Computed values

tetragonal Cd2 P4 Si1 Sn1 (I-4, tetragonal) (constrained to the Hg2SnSiP4 lattice) was studied in TM, where its calculated VBM–CBM gap equals 1.4 eV. orthorhombic Mn1 O4 Te1 (Cmmm, orthorhombic) was studied in r2SCAN+U, where its net magnetization equals 0.0 Bohr magnetons per atom. Within r2SCAN, monoclinic F7 Rh1 Y1 (P2_1/c, monoclinic) is found to have a pressure derivative of the band gap of -10.5 meV/GPa, a calculated derivative of the band gap with respect to ln V of 0.56 eV, a calculated a_V (lowest direct gap) of 0.67 eV, a logarithmic volume derivative of the magnetic moment of 0.07 and a bulk modulus of 53.2 GPa. orthorhombic Ir1 Mo1 Rh2 (Cmcm, orthorhombic) was studied in r2SCAN, where its molybdenum 4d occupation number per atom equals 5.1, its E_F-referenced center of mass of the occupied Mo 4d partial DOS equals -3.51 eV, its rhodium 4d occupation number per atom equals 8.1, its E_F-referenced center of mass of the occupied Rh 4d partial DOS equals -3.54 eV, its iridium 5d occupation number per atom equals 7.8 and its E_F-referenced center of mass of the occupied Ir 5d partial DOS equals -3.83 eV.